| crystal | symmetry | theory | result |
|---|---|---|---|
| cubic ScInTl2F6 | Fm-3m, No. 225 | PET-MAD-S 1.6 (machine-learned potential) | unit cell volume (Z = 4) 755.5 Å³; volume per atom 18.89 Å³ |
| wurtzite zinc telluride | P6_3mc, No. 186 | WC | unit cell volume (4 atoms) 111.7 Å³ |